First-principles data

CaRh2SiP in I4mm by r²SCAN -> width of hyperbolic range 0.00 eV, mean interband ε2 from 800 to 2500 nm 27
interface of In0.1875Al0.6875Ga0.125As0.75Sb0.25 with InxAl1−xAs (x = 0.625) on a (001) InP substrate by HSE06 + spin-orbit coupling -> electron barrier from the first layer into the second -0.530 eV, hole barrier from the first layer into the second 0.106 eV, calculated first layer's gap 1.572 eV, calculated second layer's gap 1.149 eV
NaCaBrCl2 in P2_1/m by r²SCAN+rVV10 -> hole mass (at 15° from a) 4.6 m_e, hole mass (along b) 5.1 m_e, hole mass (at 15° from the normal to the ab plane) 12 m_e
chalcopyrite ZnGeAs2 by r²SCAN (remark: signs depend on the cell's orientation) -> piezoelectric strain coefficient (d14) -1.7 pC/N, piezoelectric strain coefficient (d36) -3.1 pC/N